Computed values

| crystal | symmetry | theory | result |
|---|---|---|---|
| InPt₄Sm | F-43m | r²SCAN | imaginary part of the interband dielectric function at 0.5 eV 64; imaginary part of the interband dielectric function at 0.75 eV 48; imaginary part of the interband dielectric function at 1 eV 26; imaginary part of the interband dielectric function at 1.25 eV 31; imaginary part of the interband dielectric function at 1.5 eV 25; imaginary part of the interband dielectric function at 2 eV 28 |
| F-43m ZnSe(110) on P-3m1 CaCd2Sb2(0001) | - | r²SCAN+rVV10 with HSE06 band edges | VBO (ZnSe − CaCd₂Sb₂) -1.69 eV; CBO (ZnSe − CaCd₂Sb₂) 0.0717 eV |
| Sr2Pt2In3 | C2/m | r²SCAN | Fermi-level DOS projected onto Sr 4d orbitals (per eV per Sr atom) 0.33; Fermi-level DOS projected onto Pt 5d orbitals (per eV per Pt atom) 0.19; Fermi-level DOS projected onto In 5s orbitals (per eV per In atom) 0.047; Fermi-level DOS projected onto In 5p orbitals (per eV per In atom) 0.43 |
| BaMg2Cu2 | Fmmm | HSE06 | calculated band gap Eg 0.0 eV |